DFT results

LaAgAu in Pmma; r2SCAN meta-GGA; R at λ = 450 nm 49 %; R at λ = 550 nm 53 %; R at λ = 633 nm 63 %; R at λ = 650 nm 66 %
Y3Mg3CuZnAl in P-6; r2SCAN meta-GGA; R at λ = 450 nm 56 %; R at λ = 550 nm 67 %; R at λ = 633 nm 67 %; R at λ = 650 nm 66 %
SrZrTiIr2 in I-4m2; r2SCAN meta-GGA; R at λ = 450 nm 44 %; R at λ = 550 nm 44 %; R at λ = 633 nm 45 %; R at λ = 650 nm 46 %
LaIrIn in Pnma; r2SCAN meta-GGA; R at λ = 450 nm 50 %; R at λ = 550 nm 53 %; R at λ = 633 nm 50 %; R at λ = 650 nm 50 %